DFT results

[DFT-PBEsol] monoclinic Zr4PtZn intermetallic (C2/m, #12): unit cell volume (Z = 2) = 234.7 Å³
[DFT-r2SCAN] tetragonal ScAg2Bi intermetallic (P4/mmm, #123): cell volume V (4 atoms) = 84.92 Å³
[PET-OMat-S (machine-learned potential)] cubic magnesium rhodium carbide Mg2Rh6C (Fm-3m, #225): conventional cell volume (36 atoms) = 497.4 Å³
[GFN1-xTB (tight binding)] orthorhombic niobium molybdenum sulfide NbMo3S8 (Imm2, #44): conventional cell volume = 415.8 Å³, number of atoms in the cell = 24
[OFR2] cubic CaMgAl4 intermetallic (F-43m, #216): volume of the conventional unit cell (Z = 4) = 471.2 Å³
[DFT-PBE] tetragonal thallium mercury iodide Tl2HgI4 (I-4, #82): cell volume V = 783.7 Å³, number of formula units Z = 2
[r2SCAN+rVV10] tetragonal Rb2CdSiTe4 (I-42m, #121): cell volume (Z = 2) = 553.0 Å³, volume per atom = 34.56 Å³
[DFT-PBEsol] orthorhombic gallium aluminum antimonide Ga3Al2Sb5 (Imm2, #44): unit cell volume = 575.9 Å³, number of atoms in the cell = 20
[DFT-PBEsol] orthorhombic Sr2ZnSbBi (Pmmn, #59): cell volume = 317.5 Å³, number of formula units Z = 2
[MACE-MPA-0 (machine-learned potential)] rhombohedral Sc2TiSbO6 (R3, #146): cell volume V (hexagonal axes) = 376.4 Å³, number of formula units Z = 3, volume per atom = 12.55 Å³
[DFT-PBEsol] orthorhombic Al5N3PAs (Imm2, #44): volume of the unit cell (20 atoms) = 281.4 Å³
[BEEF-vdW] trigonal PbGe8Si3 (P3m1, #156): unit-cell volume = 295.5 Å³, number of formula units Z = 1
[DFT-HSE06] cubic Sr3PI3 (I4_132, #214): cell volume = 2205 Å³, number of formula units Z = 8
[DFT-r2SCAN] trigonal strontium aluminum hafnium oxide Sr3Al2HfO9 (P-3m1, #164): cell volume (Z = 1) = 178.8 Å³
[PET-OMat-S+D3(BJ) (machine-learned potential)] CdAlGaSe4 (C2): volume of the unit cell = 355.9 Å³, number of atoms in the cell = 14
[DFT-PBEsol] orthorhombic tin hafnium oxide SnHfO4 (Cmmm, #65): unit cell volume = 148.4 Å³, number of atoms in the cell = 12, volume per atom = 12.37 Å³
[r2SCAN+U+rVV10] trigonal cesium lead manganese bromide Cs2PbMnBr6 (P-3m1, #164): cell volume = 359.7 Å³, number of atoms in the cell = 10
[DFT-r2SCAN] triclinic CdZn3Au2Ga2S8 (P1, #1): conventional cell volume (16 atoms) = 339.5 Å³, volume per atom = 21.22 Å³
[DFT-r2SCAN] orthorhombic NiPd6Zn5 intermetallic (Cmmm, #65): cell volume = 329.8 Å³, number of formula units Z = 2, volume per atom = 13.74 Å³
[DFT-r2SCAN] orthorhombic manganese boride MnB4 (Immm, #71): cell volume V = 72.80 Å³, number of formula units Z = 2
[PET-MAD-S 1.6+D3(BJ) (machine-learned potential)] rhombohedral scandium gallium aluminum nitride Sc2GaAl2N5 (R-3m, #166): cell volume (hexagonal axes, 30 atoms) = 286.2 Å³
[DFT-HSE06] orthorhombic TaIrZn intermetallic (Imm2, #44): volume of the conventional unit cell (Z = 2) = 90.78 Å³
[DFT-r2SCAN] tetragonal Ru2Be2Al intermetallic (P4/mbm, #127): volume of the conventional unit cell = 109.4 Å³, number of formula units Z = 2, volume per atom = 10.94 Å³
[PET-OMAD-S (machine-learned potential)] MgZn4Se4S (C2): volume of the conventional unit cell = 448.0 Å³, number of formula units Z = 2
[DFT-r2SCAN] Li3NbO4 (C2/m): unit cell volume = 148.6 Å³, number of formula units Z = 2
[DFT-PBEsol] orthorhombic lanthanum aluminum gallium nitride LaAl2GaN4 (Pmm2, #25): cell volume = 102.3 Å³, number of formula units Z = 1, volume per atom = 12.78 Å³
[DFT-PBEsol] cubic cesium palladium silver fluoride Cs2PdAgF6 (Fm-3m, #225): cell volume = 675.6 Å³, number of atoms in the cell = 40, volume per atom = 16.89 Å³
[DFT-PBE] cubic AuAgGa2 intermetallic (Fm-3m, #225): volume of the conventional unit cell (16 atoms) = 290.0 Å³
[DFT (LDA)] chalcopyrite-type ZnSiP2: unit cell volume (Z = 4) = 294.0 Å³
[DFT-r2SCAN] monoclinic lanthanum gold arsenide LaAuAs2 (P2_1/m, #11): unit-cell volume = 365.9 Å³, number of formula units Z = 4
[PET-OMAD-S (machine-learned potential)] monoclinic Pb2Si4C5Ge (Cm, #8) (remark: doubtful: the cells may differ in a second way, such as a distortion that only some of them made, so their differences needn't come from the stated change): unit cell volume = 418.3 Å³, number of atoms in the cell = 24, volume per atom = 17.43 Å³
[DFT-r2SCAN] orthorhombic uranium tantalum nitride UTaN2 (Pnma, #62): volume of the conventional unit cell (Z = 4) = 202.7 Å³, volume per atom = 12.67 Å³